Simulation summary

HfVO₄ (Pca2₁, no. 29) by r2SCAN+U (remark: the magnetic order is undecided) => magnetic moment per formula unit 1.00 μB
NiCoTe₂ (Ibam, no. 72) by r2SCAN+rVV10 => total spin moment 0.00 μB/formula unit